r2SCAN meta-GGA predicts that orthorhombic MnCo2 (Cmcm) has an average Bader charge of Mn of 0.45 e and an average Bader charge of Co of -0.22 e.
r2SCAN meta-GGA predicts that monoclinic Ti4Au2Ga5 (P2/m) has an average Bader charge of Ti of 1.18 e, an average Bader charge of Au of -1.14 e and an average Bader charge of Ga of -0.49 e.
r2SCAN+rVV10 predicts that orthorhombic germanium(IV) sulfide has an average Bader charge of Ge of 1.42 e and an average Bader charge of S of -0.71 e.
r2SCAN+U predicts that Li4MnRhO6 (C2) has an average Bader charge of Li of 0.90 e, an average Bader charge of Mn of 1.98 e, an average Bader charge of Rh of 1.57 e and an average Bader charge of O of -1.19 e.
r2SCAN meta-GGA gives tetragonal Ca3Mg4 (I4/mmm) an average Bader charge of Ca of 1.11 e and an average Bader charge of Mg of -0.83 e.
r2SCAN meta-GGA predicts that orthorhombic Sc3PdGaAl2Ge2 (Amm2) has an average Bader charge of Sc of 1.50 e, an average Bader charge of Pd of -2.68 e, an average Bader charge of Ga of -0.28 e, an average Bader charge of Al of 1.37 e and an average Bader charge of Ge of -2.14 e.
r2SCAN meta-GGA predicts that NbPdP2 (Pnma) has an average Bader charge of Nb of 1.43 e, an average Bader charge of Pd of -0.13 e and an average Bader charge of P of -0.65 e.
r2SCAN meta-GGA predicts that Sr2PtAlO6 (R-3m) has an average Bader charge of Sr of 1.66 e, an average Bader charge of Pt of 1.70 e, an average Bader charge of Al of 2.59 e and an average Bader charge of O of -1.27 e.
r2SCAN+rVV10 gives orthorhombic Cs3US4 (Cmmm) an average Bader charge of Cs of 0.79 e, an average Bader charge of U of 2.18 e and an average Bader charge of S of -1.14 e.
r2SCAN+rVV10 gives monoclinic EuGdAuTe3 (P21/m) an average Bader charge of Eu of 1.42 e, an average Bader charge of Gd of 1.72 e, an average Bader charge of Au of -0.37 e and an average Bader charge of Te of -0.92 e.
r2SCAN+rVV10 predicts that AgMg2GaSe4 (I-42m) has an average Bader charge of Ag of 0.32 e, an average Bader charge of Mg of 1.65 e, an average Bader charge of Ga of 1.12 e and an average Bader charge of Se of -1.18 e.
r2SCAN meta-GGA predicts that cubic iridium ditelluride (IrTe2) (Pa-3) has an average Bader charge of Ir of -0.40 e and an average Bader charge of Te of 0.20 e.
r2SCAN meta-GGA gives rhombohedral PtAg3 (R-3m) an average Bader charge of Pt of -0.25 e and an average Bader charge of Ag of 0.08 e.
r2SCAN meta-GGA predicts that orthorhombic Nb3Ni3Rh2 (Pmmm) has an average Bader charge of Nb of 1.05 e, an average Bader charge of Ni of -0.42 e and an average Bader charge of Rh of -0.96 e.
r2SCAN meta-GGA predicts that cubic YMgPdPt (F-43m) has an average Bader charge of Y of 1.74 e, an average Bader charge of Mg of 1.57 e, an average Bader charge of Pd of -1.29 e and an average Bader charge of Pt of -2.02 e.
r2SCAN+rVV10 predicts that terlinguaite (Hg2OCl) has an average Bader charge of Hg of 0.75 e, an average Bader charge of O of -0.94 e and an average Bader charge of Cl of -0.56 e.